Simulation summary

When LiMn(CO3)2 in P-1 is calculated with r²SCAN+U, the convex hull distance ΔE_hull is 0.0 meV/atom and the density is 3.25 g/cm3.
We ran r²SCAN+rVV10 on EuYbI4 in P2/m and found that its convex hull distance ΔE_hull is 8 meV/atom, its cohesion energy is 3.53 eV atom⁻¹, its density is 5.59 g/cm3 and its E_form (SOC) is -1.752 eV atom⁻¹.
We ran r²SCAN+rVV10 on Th2H2SeS2 in R-3m and found that its convex hull distance ΔE_hull is 43 meV/atom, its cohesion energy is 5.41 eV atom⁻¹, its density is 7.05 g/cm3 and its E_form (SOC) is -1.662 eV atom⁻¹.
We ran r²SCAN on ZnSbF5 in Cc and found that its convex hull distance ΔE_hull is 74 meV/atom, its cohesion energy is 3.66 eV atom⁻¹, its density is 4.50 g/cm3 and its E_form (SOC) is -2.447 eV atom⁻¹.
We ran r²SCAN+rVV10 on RbCdIn2Cl5 in I4/mcm and found that its convex hull distance ΔE_hull is 44 meV/atom, its cohesion energy is 2.98 eV atom⁻¹ and its density is 3.99 g/cm3.
We ran r²SCAN on Na4MoO5 in P-1 and found that its convex hull distance ΔE_hull is 0.0 meV/atom, its cohesion energy is 4.47 eV atom⁻¹ and its density is 3.58 g/cm3.
We ran r²SCAN on FrCaH3 in Pm-3m and found that its convex hull distance ΔE_hull is 13 meV/atom, its density is 4.41 g/cm3 and its E_form (SOC) is -0.475 eV atom⁻¹.
We ran r²SCAN on Cs3PdH5 in P4/mbm and found that its convex hull distance ΔE_hull is 0.0 meV/atom, its cohesion energy is 2.31 eV atom⁻¹ and its density is 4.05 g/cm3.
When Cs3Sc2CrTe6 in C2/m is calculated with r²SCAN+rVV10, the convex hull distance ΔE_hull is 21 meV/atom, the cohesion energy is 3.70 eV atom⁻¹, the density is 5.25 g/cm3 and the E_form (SOC) is -1.230 eV atom⁻¹.
When Sr2LaCu2GaO7 in Ima2 is calculated with r²SCAN, the convex hull distance ΔE_hull is 0.0 meV/atom, the cohesion energy is 5.26 eV atom⁻¹ and the density is 5.91 g/cm3.
When CuS2O5 in C2/c is calculated with r²SCAN+rVV10, the convex hull distance ΔE_hull is 101 meV/atom, the cohesion energy is 4.12 eV atom⁻¹ and the density is 3.20 g/cm3.
When K2NpPuTe4 in P2/m is calculated with r²SCAN+rVV10, the convex hull distance ΔE_hull is 32 meV/atom, the cohesion energy is 3.98 eV atom⁻¹ and the density is 5.97 g/cm3.
We ran r²SCAN+U on FeF4 in P212121 and found that its convex hull distance ΔE_hull is 39 meV/atom and its density is 3.56 g/cm3.
We ran r²SCAN on CaGa2As2 in P2/m and found that its convex hull distance ΔE_hull is 8 meV/atom, its cohesion energy is 3.47 eV atom⁻¹ and its density is 4.79 g/cm3. Experiment gives CaGa2As2 (trigonal) a density of 4.793 g/cm³ (200 K, calculated from X-ray cell).
When NiRhIO6 in P-31c is calculated with r²SCAN, the convex hull distance ΔE_hull is 71 meV/atom, the cohesion energy is 3.81 eV atom⁻¹, the density is 6.52 g/cm3 and the E_form (SOC) is -0.651 eV atom⁻¹.
We ran r²SCAN on La4IrGe in C2/c and found that its convex hull distance ΔE_hull is 95 meV/atom, its cohesion energy is 5.11 eV atom⁻¹, its density is 7.58 g/cm3 and its E_form (SOC) is -0.651 eV atom⁻¹.
When LiPdRhF6 in P-31c is calculated with r²SCAN, the convex hull distance ΔE_hull is 0.0 meV/atom, the cohesion energy is 3.83 eV atom⁻¹ and the density is 5.18 g/cm3.
When Cs4HSeCl in I4mm is calculated with r²SCAN+rVV10, the convex hull distance ΔE_hull is 61 meV/atom, the cohesion energy is 2.61 eV atom⁻¹ and the density is 3.90 g/cm3.
When BaPtPuS3 in Cmcm is calculated with r²SCAN, the convex hull distance ΔE_hull is 72 meV/atom, the cohesion energy is 5.06 eV atom⁻¹, the density is 7.96 g/cm3 and the E_form (SOC) is -1.730 eV atom⁻¹.
We ran r²SCAN on LiZrRuSb in F-43m and found that its convex hull distance ΔE_hull is 28 meV/atom, its cohesion energy is 4.73 eV atom⁻¹, its density is 8.05 g/cm3 and its E_form (SOC) is -0.698 eV atom⁻¹.
When LiMnPO4 in Cmcm is calculated with r²SCAN+U, the convex hull distance ΔE_hull is 17 meV/atom and the density is 3.57 g/cm3. Experiment gives LiMnPO4 (lithiophilite, Pnma) a density of 3.34 g/cm³.
We ran r²SCAN on Mg2Al3VS8 in R-3m and found that its convex hull distance ΔE_hull is 33 meV/atom, its cohesion energy is 4.39 eV atom⁻¹ and its density is 2.73 g/cm3.
When Na2IrAgH6 in P-3m1 is calculated with r²SCAN, the convex hull distance ΔE_hull is 47 meV/atom, the cohesion energy is 2.92 eV atom⁻¹, the density is 4.67 g/cm3 and the E_form (SOC) is -0.299 eV atom⁻¹.
We ran r²SCAN on Sr2AgF6 in P-1 and found that its convex hull distance ΔE_hull is 47 meV/atom, its cohesion energy is 4.54 eV atom⁻¹ and its density is 4.71 g/cm3.